Calculated properties

compound	symmetry	method	total magnetic moment [μB per formula unit]
Hf$_{6}$RbN$_{8}$	P2/m, monoclinic	r²SCAN	0.00